DFT results

Compound & Space group & Method & Result \\
\hline
SrPbZr2O6 & Pmm2 & MACE-MPA-0 (machine-learned potential) & unit cell volume 150.6 Å³; number of formula units Z 1; volume per atom 15.06 Å³ \\
NbW2 & P-3m1, no. 164 & GGA-PBEsol & cell volume 48.48 Å³; number of formula units Z 1; volume per atom 16.16 Å³ \\
Ge4SiSn3 & Cm, no. 8 & HSE & unit-cell volume (16 atoms) 431.6 Å³; volume per atom 26.97 Å³ \\
AlB4Fe5 & Pmmm, no. 47 & r²SCAN & unit-cell volume (10 atoms) 90.10 Å³; volume per atom 9.010 Å³ \\
AlLi3 & I4/mmm, no. 139 & GGA-PBE & unit cell volume 136.2 Å³; number of formula units Z 2 \\
chalcopyrite CuGaSe2 & - & PET-OMat-S (machine-learned potential) & unit cell volume (Z = 4) 361.9 Å³ \\
monoclinic GaAlO3 & C2/m & SevenNet-l3i5 (machine-learned potential) & cell volume V 208.0 Å³; number of atoms in the cell 20 \\
As4Ca3Cu2Mg2 & P-3m1, no. 164 & vdW-DF3-opt1 & unit cell volume (Z = 1) 229.1 Å³ \\
C22H16Cd2N6O8 & P-1, no. 2 & r²SCAN+rVV10 & unit cell volume (Z = 1) 557.3 Å³; volume per atom 10.32 Å³ \\
Pd2Sb2Sm & P4/nmm, no. 129 & r²SCAN & conventional cell volume (10 atoms) 223.3 Å³; volume per atom 22.33 Å³ \\
CsCl-type CsI & Pm-3m, no. 221 & vdW-DF-cx & cell volume 92.10 Å³; number of formula units Z 1 \\
As2Ga3P & P3m1, no. 156 & GGA-PBEsol & volume of the unit cell (6 atoms) 130.6 Å³; volume per atom 21.77 Å³ \\